Simulation summary

Zr₃NbGa₂N₂ [P3m1, no. 156]; DFT (PBEsol); volume of the unit cell: 122.1 Å³; number of formula units Z: 1; volume per atom: 15.26 Å³
Ni₄CuSe₈ [F4̄3m, no. 216]; SevenNet-0 (machine-learned potential); unit cell volume: 1017 Å³; number of formula units Z: 4